We ran r²SCAN on PaRh2Pt in P4/mmm, tetragonal and found that its electrons per atom (filled shells, Pt 5d) is 8.7 and its band centre from the Fermi level (filled shells, Pt 5d) is -3.74 eV.

We ran r2SCAN+rVV10 on ZnIn2Te4 in P-42m, tetragonal and found that its bulk modulus is 35 GPa.